Calculated properties

r²SCAN with HSE06 band edges gives the Ti_Al defect in rock salt aluminum nitride a zero-phonon transition energy for electron capture by the q = +1 defect of 3.20 eV, a reorganisation energy λ for electron capture by a centre of charge +1 of 0.72 eV, an average phonon energy for electron capture in charge state +1 of 100 meV, a S (Huang–Rhys, lower bound) for e⁻ capture at q = +1 of 7.2, a classical barrier for nonradiative electron capture in the +1 charge state of 2.12 eV and a PL band maximum ħω_max for radiative capture of a CBM electron in charge state +1 of 2.48 eV.

r²SCAN+rVV10 with HSE06 band edges gives a film of LuRh2(100) on Ba2ZnBi2(010) (remark: this method failed a lab check: a barrier's change between two metals on one substrate) an electron Schottky barrier of 0.185 eV and a hole Schottky barrier of -0.153 eV.

r²SCAN predicts that the (101) surface of Cu3Zn2Ga3S8 (P-4) has a surface energy γ of 0.67 J/m^2.

r²SCAN gives fcc argon an average electron effective mass of 0.60 m_0. Experiment gives it an electron mass of 0.5 m_e (solid, from Wannier series of Xe impurity, impurity exciton spectra).

r²SCAN gives CuIn3Mn2 (P4/mmm) a calculated density of 7.997 g/cm^3, a ⟨d_NN⟩ of 2.874 angstrom, a cell length a of 3.036 angstrom, a unit-cell parameter c of 11.66 angstrom and a Cu-site bond length averaged over the 12 nearest neighbours of 2.887 angstrom.

TASK predicts that monoclinic silver antimony sulfide (C2/c) has a calculated bandgap of 1.95 eV. When it is measured, the band gap is 1.7 eV (miargyrite).

r²SCAN+U predicts that Sr2ScWO6 (R-3) has an elastic constant C15 of -6.7 GPa.

r²SCAN predicts that AgAlO4Zn2 (I-42m) has a phonon free energy at 50 K of 63 meV atom⁻¹, a phonon free energy at 100 K of 60 meV atom⁻¹, a phonon free energy at 200 K of 48 meV atom⁻¹, a phonon free energy at 298 K of 28 meV atom⁻¹, a phonon free energy at 600 K of -69 meV atom⁻¹ and a phonon free energy at 1000 K of -253 meV atom⁻¹.

HSE predicts that O7PdY4 (P-1) has a calculated smallest direct band-gap energy E_g,dir of 3.02 eV and a calculated E_g (with SOC) of 2.95 eV.

r²SCAN predicts that HO8Se2Tl3 (C2/m) has a bulk modulus B_0 of 30 GPa.

HSE predicts that Hf6O13Rb2 (C2/m) has a calculated smallest direct band-gap energy E_g,dir of 6.43 eV, a calculated E_g (with SOC) of 6.15 eV and a calculated spin-orbit-corrected direct band-gap energy of 6.42 eV.

HISS gives the (110) surface plane of half-Heusler GaLiSi (10.3-Å-thick slab) a calculated bandgap of 0.00 eV.

HSE gives FNiO2 (P-1) a calculated bandgap of 0.00 eV.

r²SCAN gives tricalcium uranate (R-3) a calculated density of 4.95 g/cm^3, a decomposition energy (negative if stable) of -44 meV atom⁻¹ and a cohesive energy of the solid of 6.30 eV atom⁻¹.

r²SCAN+rVV10 gives Br2CY2 (R-3m) a 4d orbital population per Y atom (occupied states) of 1.8, a 2p orbital population per C atom (occupied states) of 3.5, a centroid of the occupied C 2p PDOS (E_VBM = 0) of -0.55 eV, a 4p orbital population per Br atom (occupied states) of 5.3 and a centroid of the occupied Br 4p PDOS (E_VBM = 0) of -3.20 eV.

r²SCAN gives Ag2Zn7Al2 (C2/m) a maximum ρλ over the transport axes of 17.2 ×10⁻¹⁶ Ω m².

r²SCAN gives pyrochlore calcium pyroniobate a band gap pressure coefficient of 0.5 meV/GPa, a calculated volume deformation potential of the band gap a_V of -0.09 eV, a calculated a_V (lowest direct gap) of -0.09 eV and a bulk modulus of 155 GPa.

r²SCAN+rVV10 predicts that alpha-ZrNI (Pmmn) has a shear modulus of 28 GPa and an elastic modulus (E) of 69 GPa.

r²SCAN predicts that SSc2Se2 (C2/m) has an effective mass of electrons at an angle of 18° to the crystallographic a axis of 0.60 m_0, an electron m* (∥ b) of 1.1 m_0 and an electron m* at 18° relative to the a–b plane normal of 2.1 m_0.

r²SCAN + spin-orbit coupling predicts that SSe2 (P1) (remark: The undoped crystal's own electrons and holes change the coefficient by 10 μV/K or more up to 10¹⁸ per cm³ at 900 K, and the second set's often at heavier doping and lower temperature too. Those values hang on the gap, and on giving electrons and holes the same relaxation time. r2SCAN usually makes a gap too narrow. HSE06 gives these bands a gap of 1.95 eV) has an intrinsic conductivity normalised by the scattering time τ along the axis of highest σ at 900 K of 0.0060 ×10¹⁸ per Ω m s, a second-highest principal conductivity over scattering time at 900 K without doping of 0.0030 ×10¹⁸ per Ω m s and a lowest principal conductivity over scattering time at 900 K without doping of 0.00093 ×10¹⁸ per Ω m s.

r²SCAN predicts that cadmium diphosphide (I4122) has a formation energy per atom of -0.18 eV atom⁻¹.

r²SCAN predicts that AlCoMnRu (F-43m) has an elastic constant C11 of 279 GPa, an elastic constant C12 of 132 GPa and an elastic constant C44 of 150 GPa.

optB88-vdW gives HIOSr (P63mc) (under 1.5 GPa pressure) a volume per atom of 21.9 A^3/atom.

r²SCAN gives As3Ge3Sc10 (P-62m) an interband contribution to ε_2 at 3 eV of 12 and an interband contribution to ε_2 at 5 eV of 10.